DFT results

Task: estimate the r2SCAN result for TaCo4Al3 (I4/mmm).
Answer: volume of the unit cell 195.2 Å³ and number of atoms in the cell 16

Task: estimate the r2SCAN result for hexagonal WO₃ (tungsten(VI) oxide) (P6, No. 168).
Answer: unit-cell volume 685.9 Å³ and number of atoms in the cell 48

Q: What does r2SCAN give for orthorhombic C₇HN (Pnma, No. 62)?
A: The cell volume is 349.9 Å³ and the number of formula units Z is 4.

Q: What does r2SCAN give for Sn3SF4 (R3)?
A: The conventional cell volume (hexagonal axes, Z = 3) is 479.3 Å³.

Q: What does r2SCAN+rVV10 give for K2Ag2ThSe4 (C2/m)?
A: The unit-cell volume is 489.6 Å³ and the number of atoms in the cell is 18.

Q: What does r2SCAN+rVV10 give for triclinic CaSn₄Se₆ (P1, No. 1)?
A: The unit cell volume (11 atoms) is 313.5 Å³.

Task: estimate the r2SCAN result for monoclinic Cd₆ZnSeTe₆ (Cm, No. 8).
Answer: volume of the unit cell (Z = 2) 931.9 Å³ and volume per atom 33.28 Å³

Task: estimate the PET-OMat-S (machine-learned potential) result for SmCrGe3 (P63/mmc).
Answer: cell volume (Z = 2) 185.6 Å³ and volume per atom 18.56 Å³

Task: estimate the PET-MAD-S 1.6 (machine-learned potential) result for tetragonal SnSb₂S₂Te₂ (I4̄m2, No. 119).
Answer: cell volume V 397.8 Å³ and number of formula units Z 2

Q: What does r2SCAN give for orthorhombic Ti₃Te (Cmcm, No. 63)?
A: The cell volume is 295.9 Å³ and the number of atoms in the cell is 16.

Q: What does r2SCAN give for Mg15HgB144N16 (R3m)?
A: The conventional cell volume (hexagonal axes) is 4166 Å³ and the number of formula units Z is 3.

Task: estimate the r2SCAN result for tetragonal AuCu₂In (P4/mmm, No. 123).
Answer: cell volume V (Z = 1) 61.35 Å³ and volume per atom 15.34 Å³

Q: What does PBEsol give for L12 YPd3 (Pm-3m)?
A: The volume of the conventional unit cell (Z = 1) is 66.80 Å³.

Q: What does PBEsol give for tetragonal BeLi₂Br₄ (I4̄2m, No. 121)?
A: The volume of the conventional unit cell is 360.5 Å³ and the number of formula units Z is 2.

Q: What does WC give for tetragonal WSi2 (I4/mmm)?
A: The unit cell volume (Z = 2) is 80.83 Å³.

Q: What does r2SCAN+D3(BJ) give for hexagonal Ne (neon) (P6₃/mmc, No. 194) (remark: doubtful: two programs disagree under rVV10)?
A: The conventional cell volume (2 atoms) is 34.59 Å³.

Q: What does rigid-ion Morse (force field) give for SnSi2O6 (C2) (remark: doubtful: it relaxed to a cell whose proportions differ from the given one's by over 8%)?
A: The volume of the conventional unit cell (18 atoms) is 266.9 Å³.

Task: estimate the OFR2 result for tetragonal CaZnGa₃ (I4̄m2, No. 119).
Answer: unit cell volume 185.9 Å³ and number of formula units Z 2

Task: estimate the r2SCAN result for orthorhombic CaDy₃Ni₆P₆O₂ (Pmma, No. 51).
Answer: conventional cell volume (36 atoms) 513.7 Å³

Task: estimate the PET-OMat-S (machine-learned potential) result for Fe3CoPt3Ni5 (Pmmm).
Answer: cell volume 144.8 Å³, number of formula units Z 1 and volume per atom 12.07 Å³

Task: estimate the MS-B86bl result for Rb3WS4 (I-43m).
Answer: cell volume V (16 atoms) 565.7 Å³ and volume per atom 35.36 Å³

Task: estimate the r2SCAN+rVV10 result for rhombohedral BeReON₂H (R3m, No. 160).
Answer: unit-cell volume (hexagonal axes, 18 atoms) 144.9 Å³

Q: What does r2SCAN give for Pb2HfTiO6 (Pmm2)?
A: The unit cell volume is 136.0 Å³ and the number of atoms in the cell is 10.

Task: estimate the r2SCAN result for orthorhombic Mg₂CuScS₄ (Fmm2, No. 42).
Answer: unit cell volume (32 atoms) 697.3 Å³ and volume per atom 21.79 Å³

Task: estimate the r2SCAN result for Nd2O2(CN2) (P-3m1).
Answer: conventional cell volume (7 atoms) 110.0 Å³ and volume per atom 15.72 Å³

Task: estimate the HSE06 result for YCr2SiP (I4mm) (remark: not the ground state; doubtful).
Answer: unit cell volume (Z = 2) 168.3 Å³ and volume per atom 16.83 Å³

Task: estimate the r2SCAN result for WVC (P-3m1).
Answer: conventional cell volume (6 atoms) 69.96 Å³ and volume per atom 11.66 Å³

Q: What does HISS give for tetragonal VCu₃Zn₂ (P4/mmm, No. 123)?
A: The unit-cell volume is 76.29 Å³ and the number of atoms in the cell is 6.

Task: estimate the Stillinger-Weber (force field) result for rhombohedral Cd₃Zn₂Se₂Te₃ (R3m, No. 160).
Answer: unit cell volume (hexagonal axes, 30 atoms) 875.3 Å³

Q: What does vdW-DF3-opt2 give for orthorhombic Ta₃MoSi₂ (Fmm2, No. 42)?
A: The cell volume V (24 atoms) is 374.9 Å³.

Task: estimate the r2SCAN result for monoclinic Ti₄Ta₂In (C2/m, No. 12).
Answer: unit cell volume (14 atoms) 255.2 Å³

Q: What does Tersoff (force field) give for orthorhombic ordered Si₀.₅Ge₀.₅ (Pmm2, No. 25)?
A: The unit cell volume is 170.2 Å³, the number of atoms in the cell is 8 and the volume per atom is 21.28 Å³.